MgMnP2O7 [P-1, no. 2]
functional: r2SCAN+U
elastic constant (C24): -8.4 GPa
elastic constant (C25): 7.2 GPa
elastic constant (C26): 3.5 GPa
elastic constant (C34): -10.8 GPa
elastic constant (C35): 3.6 GPa
elastic constant (C36): -17.4 GPa